When awaruite (Ni3Fe) is calculated with LAK, the enthalpy of formation is -0.14 eV atom⁻¹.

When triclinic Al4Zn4Ag3 (space group P-1) is calculated with r2SCAN, the enthalpy of formation is 0.03 eV atom⁻¹.

When rhombohedral CuNb2C (space group R-3m) is calculated with PBEsol, the enthalpy of formation is -0.27 eV atom⁻¹.

When orthorhombic SnAl4O7 (space group Pmn21) is calculated with r2SCAN, the enthalpy of formation is -2.88 eV atom⁻¹.

When Cu3ScO6 (space group C2/m) is calculated with r2SCAN, the enthalpy of formation is -1.30 eV atom⁻¹.

When Al7O3(PO4)5 (space group C2) is calculated with r2SCAN, the enthalpy of formation is -2.89 eV atom⁻¹.

We ran r²SCAN+rVV10 on triclinic C24H30O18P6Tb2 (space group P-1) and found that its enthalpy of formation is -0.93 eV atom⁻¹.

We ran r²SCAN+rVV10 on KY2AgSe4 (space group Cmcm) and found that its enthalpy of formation is -1.72 eV atom⁻¹.

When monoclinic RuAuTe4 (space group P2/m) is calculated with r²SCAN+rVV10, the enthalpy of formation is -0.17 eV atom⁻¹.

When hexagonal ordered Ga0.875Al0.125 (space group P-6m2) is calculated with LDA (remark: doubtful: it includes the strain energy of another functional's geometry), the enthalpy of formation is 0.05 eV atom⁻¹.

When La3Fe2Ge2N3 (space group I4/mmm) is calculated with r2SCAN, the enthalpy of formation is -0.97 eV atom⁻¹.

When orthorhombic Sb6O13 (space group Imm2) is calculated with r2SCAN, the enthalpy of formation is -1.41 eV atom⁻¹. In the lab, Sb6O13 (Fd-3m) shows a formation enthalpy of -2805.8 kJ/mol (298 K).